| crystal | space group | case | theory | result |
|---|---|---|---|---|
| In5GaSn2 | Pbam | - | DFT (r2SCAN) | cohesive energy 2.59 eV per atom; DOS at the Fermi level 0.47 per eV per atom; unenhanced Sommerfeld coefficient γ 8.80 mJ/(mol K²); ρ_calc 7.15 g/cm³; spin-orbit-corrected formation energy per atom 0.083 eV per atom |
| Na2CuAs | Cmcm, no. 63 | - | DFT (r2SCAN) | heat capacity C_v at 50 K 34.8 J/(mol K); heat capacity C_v at 100 K 70.0 J/(mol K); heat capacity C_v at 200 K 90.4 J/(mol K); heat capacity C_v at 298 K 95.2 J/(mol K); heat capacity C_v at 600 K 98.8 J/(mol K); heat capacity C_v at 1000 K 99.2 J/(mol K) |
| Ti2IrSi2 | Immm, no. 71 | - | PBEsol+DMFT | γ_el 11.805 mJ/(mol K²) |
| ZrGeSi | Cmcm, no. 63 | - | DFT (r2SCAN) | E_above_hull 8 meV atom⁻¹; cohesive energy 5.39 eV per atom; DOS at the Fermi level 0.20 per eV per atom; unenhanced Sommerfeld coefficient γ 1.44 mJ/(mol K²); ρ_calc 6.07 g/cm³ |
| Ti2Ni9Pd | P4/mmm, no. 123 | - | DFT (r2SCAN) | E_above_hull 69 meV atom⁻¹; cohesive energy 4.88 eV per atom; DOS at the Fermi level 0.85 per eV per atom; unenhanced Sommerfeld coefficient γ 24.1 mJ/(mol K²); ρ_calc 8.78 g/cm³ |
| Ni3CoSe6 | R3, no. 146 | - | DFT (r2SCAN) | E_above_hull 64 meV atom⁻¹; cohesive energy 3.68 eV per atom; DOS at the Fermi level 0.50 per eV per atom; unenhanced Sommerfeld coefficient γ 11.9 mJ/(mol K²); ρ_calc 6.83 g/cm³ |
| Zr2Ni5Rh | Pbam, no. 55 | - | DFT (r2SCAN) | E_above_hull 10 meV atom⁻¹; cohesive energy 5.50 eV per atom; DOS at the Fermi level 0.50 per eV per atom; unenhanced Sommerfeld coefficient γ 9.52 mJ/(mol K²); ρ_calc 9.08 g/cm³ |
| La2NiN3 | Immm, no. 71 | - | DFT (r2SCAN) | E_above_hull 23 meV atom⁻¹; cohesive energy 5.50 eV per atom; DOS at the Fermi level 0.23 per eV per atom; unenhanced Sommerfeld coefficient γ 3.30 mJ/(mol K²); ρ_calc 7.12 g/cm³ |
| Li2PdF6 | P42/mnm, no. 136 | - | DFT (r2SCAN) | vibrational contribution to the entropy at 50 K 11.7 J/(mol K); vibrational contribution to the entropy at 100 K 44.1 J/(mol K); vibrational contribution to the entropy at 200 K 120.6 J/(mol K); vibrational contribution to the entropy at 298 K 185.4 J/(mol K); vibrational contribution to the entropy at 600 K 324.0 J/(mol K); vibrational contribution to the entropy at 1000 K 434.7 J/(mol K) |
| Ca2Ni3As | R-3m, no. 166 | sheared by +2.4% between the [0001] and [11-20] axes | PBEsol+DMFT | γ_el 9.192 mJ/(mol K²) |
| La3Y2NbN6 | C2/m, no. 12 | - | DFT (r2SCAN) | E_above_hull 62 meV atom⁻¹; cohesive energy 6.19 eV per atom; DOS at the Fermi level 0.23 per eV per atom; unenhanced Sommerfeld coefficient γ 6.6 mJ/(mol K²); ρ_calc 6.98 g/cm³ |
| WP (tungsten monophosphide) | P-6m2, no. 187 | - | r2SCAN, harmonic, at constant volume | harmonic heat capacity C_V at 298 K (r2SCAN) 42.6 J/(mol K) |
| Sc5Co4Ga | P4/mmm, no. 123 | +2.4% strain along [100], no Poisson relaxation | PBEsol+DMFT | γ_el 20.00 mJ/(mol K²) |
| La3Mg3Al8 | Immm, no. 71 | - | DFT (r2SCAN) | E_above_hull 13 meV atom⁻¹; cohesive energy 3.64 eV per atom; DOS at the Fermi level 0.41 per eV per atom; unenhanced Sommerfeld coefficient γ 13.6 mJ/(mol K²); ρ_calc 3.72 g/cm³ |
| Fe4RhIr3 | Pmmm, no. 47 | - | DFT (r2SCAN) | E_above_hull 3 meV atom⁻¹; cohesive energy 5.89 eV per atom; DOS at the Fermi level 0.25 per eV per atom; unenhanced Sommerfeld coefficient γ 4.64 mJ/(mol K²); ρ_calc 14.06 g/cm³; spin-orbit-corrected formation energy per atom -0.198 eV per atom |
| Ba2NbO4 | I4/mmm, no. 139 | - | DFT (r2SCAN) | E_above_hull 6 meV atom⁻¹; cohesive energy 6.15 eV per atom; DOS at the Fermi level 0.30 per eV per atom; unenhanced Sommerfeld coefficient γ 4.90 mJ/(mol K²); ρ_calc 6.36 g/cm³ |